Simulation summary

Formula, Symmetry, Theory, Result
tetrarooseveltite (BiAsO₄), -, SevenNet-l3i5 (machine-learned potential), volume of the conventional unit cell (Z = 4) 314.6 Å³
monoclinic Al₂Ga₂As₃Sb, No. 5, SG4, unit cell volume 385.2 Å³; number of atoms in the cell 16
tetragonal Ba₂OTe, No. 129, HSEsol, unit cell volume (8 atoms) 248.0 Å³
monoclinic Sn₃Pb₇, No. 12, DFT-HSE06, unit cell volume (Z = 2) 598.1 Å³; volume per atom 29.91 Å³
ZrSiC2, P63mc, PET-OMAD-S (machine-learned potential), cell volume V (Z = 2) 105.9 Å³
In11S16, P-4m2, DFT-r2SCAN, cell volume V 649.1 Å³; number of formula units Z 1
orthorhombic AlB₅Sb₆, No. 38, PBE+D3(BJ), volume of the conventional unit cell (Z = 2) 551.9 Å³
monoclinic Ga₂PAs, No. 6, DFT-PBE, cell volume 271.2 Å³; number of formula units Z 3; volume per atom 22.60 Å³
monoclinic La₆As₂SbBi₃, No. 12, DFT-PBEsol, unit-cell volume (24 atoms) 781.5 Å³; volume per atom 32.56 Å³
monoclinic MoW₂Cs₆O₁₂, No. 15, DFT-r2SCAN, volume of the conventional unit cell 1867 Å³; number of formula units Z 4; volume per atom 22.23 Å³
tetragonal ZnCa₁₅O₁₆, No. 137, r2SCAN0, unit cell volume 904.3 Å³; number of formula units Z 2
Pt2In3, P-3m1, WC, unit cell volume (5 atoms) 99.30 Å³
La4O4SeS, P2/m, DFT-PBE, volume of the conventional unit cell (10 atoms) 204.5 Å³; volume per atom 20.45 Å³
monoclinic Zr₂Hf₃N₄, No. 12, DFT-PBEsol, volume of the conventional unit cell 231.3 Å³; number of formula units Z 2
monoclinic SnRb₂I₆, No. 14, MACE-MPA-0 (machine-learned potential), cell volume (18 atoms) 834.5 Å³
tetragonal Mg₂SSe, No. 123, SevenNet-l3i5 (machine-learned potential), unit cell volume 77.60 Å³; number of formula units Z 1
orthorhombic Cd₃Cs₂Te₄, No. 72, HSEsol, volume of the unit cell 1354 Å³; number of atoms in the cell 36
orthorhombic AgF, No. 63, DFT-r2SCAN, unit cell volume 112.4 Å³; number of atoms in the cell 8
tetragonal Ti₂Zr₂HfN₅, No. 107, DFT-PBEsol, cell volume (20 atoms) 217.0 Å³; volume per atom 10.85 Å³
rhombohedral Nb₃N₂, No. 166, PET-MAD-S 1.6 (machine-learned potential), unit cell volume (hexagonal axes) 188.6 Å³; number of formula units Z 3; volume per atom 12.57 Å³
monoclinic AlGa₄In₃N₈, No. 6, DFT-PBE, unit cell volume 209.7 Å³; number of formula units Z 1
tetragonal Ni₂LuSi₂, No. 139, MACE-MPA-0 (machine-learned potential), unit cell volume (10 atoms) 146.9 Å³; volume per atom 14.69 Å³
orthorhombic Ga₄Pt, No. 69, revTPSS, unit cell volume (Z = 4) 356.4 Å³; volume per atom 17.82 Å³
Sc2AlGaO6, Cm, PET-OMat-S (machine-learned potential), unit-cell volume 226.4 Å³; number of atoms in the cell 20